[DFT-r2SCAN] YCo2GeN (Cmcm): volume per atom = 13.3 Å^3/atom